Simulation summary

LAK run on SrGaSnH (P3m1), on the lattice of SrGaGeH finished: theoretical band gap = 0.34 eV
HSE06 run on Li2PbO2 (Fdd2) finished: theoretical minimum vertical gap between the valence and conduction bands = 3.65 eV, theoretical density = 6.30 g/cm3, ΔE vs. competing phases = 154 meV/atom